Crystal; Symmetry; Functional; Remark; Result; measured
ordered AlAs0.5P0.5; R3m, rhombohedral; DFT-r2SCAN; -; "crystal density 3.06 g/cm³; energy relative to the most stable decomposition products 8 meV atom⁻¹; cohesive energy 4.04 eV atom⁻¹"; -
SnGeC; P-1, triclinic; DFT-r2SCAN; -; "crystal density 5.06 g/cm³; energy relative to the most stable decomposition products 52 meV atom⁻¹; cohesive energy 4.87 eV atom⁻¹; electronic density of states at the Fermi level N(EF) 0.02 per eV per atom"; -
TbCu3Te3; R-3; r²SCAN+rVV10; -; "crystal density 7.42 g/cm³; energy relative to the most stable decomposition products 39 meV atom⁻¹"; TbCu3Te3 (trigonal, P-3): density 7.083 g/cm³ (pycnometric)
La2Cu4InSn3; P-4m2, tetragonal; DFT-r2SCAN; -; crystal density 7.79 g/cm³; -
MoSe; P21/m; r²SCAN+rVV10; -; "crystal density 7.52 g/cm³; energy relative to the most stable decomposition products 95 meV atom⁻¹; cohesive energy 4.82 eV atom⁻¹; electronic density of states at the Fermi level N(EF) 0.22 per eV per atom"; -
a-Ni62Ti38; -; DFT-r2SCAN; a learned potential made the glass; "mass per unit volume 7.159 g/cm³; energy of formation ΔEf -0.319 eV atom⁻¹"; -
ScInO3; R-3, rhombohedral; DFT-r2SCAN; -; "crystal density 5.65 g/cm³; energy relative to the most stable decomposition products 37 meV atom⁻¹; cohesive energy 5.81 eV atom⁻¹"; -
non-crystalline Si0.42Y0.4La0.18O1.202N0.339; -; a learned potential; -; "density (d) 4.555 g/cm³; number density 72.320 atoms/nm³; cation coordination number (average) 5.614"; -
VCoSb; F-43m, cubic; DFT-r2SCAN; -; "crystal density 7.84 g/cm³; energy relative to the most stable decomposition products 53 meV atom⁻¹; cohesive energy 4.16 eV atom⁻¹; electronic density of states at the Fermi level N(EF) 0.96 per eV per atom"; -
Fr2Li3I4Br; C2/m, monoclinic; DFT-r2SCAN; -; "crystal density 4.532 g/cm³; mean NN distance 2.922 Å; unit-cell edge length a 16.85 Å; lattice parameter b 4.705 Å; lattice constant c 10.77 Å; β (conventional cell) 115.2 deg"; -
ZnBeTe2; I-42d; r²SCAN+rVV10; -; "crystal density 5.43 g/cm³; energy relative to the most stable decomposition products 5 meV atom⁻¹; cohesive energy 3.12 eV atom⁻¹"; -
a-Co72Cr5B12P11; -; DFT-r2SCAN; a learned potential made the glass; volumetric mass density 8.01 g/cm³; -
NdMo6O2S6; R-3, rhombohedral; DFT-r2SCAN; -; "crystal density 6.07 g/cm³; energy relative to the most stable decomposition products 47 meV atom⁻¹; electronic density of states at the Fermi level N(EF) 0.40 per eV per atom"; -
CrRh4; I4/m, tetragonal; DFT-r2SCAN; -; "crystal density 11.29 g/cm³; energy relative to the most stable decomposition products 36 meV atom⁻¹; cohesive energy 5.14 eV atom⁻¹; electronic density of states at the Fermi level N(EF) 0.90 per eV per atom"; -
Be2(NH3)B4N4F4; R3, rhombohedral; r²SCAN+rVV10; -; "crystal density 1.96 g/cm³; energy relative to the most stable decomposition products 16 meV atom⁻¹; cohesive energy 5.61 eV atom⁻¹"; -
Zn15PtO12S4; Cm, monoclinic; DFT-r2SCAN; -; "crystal density 5.72 g/cm³; energy relative to the most stable decomposition products 133 meV atom⁻¹; cohesive energy 3.59 eV atom⁻¹"; -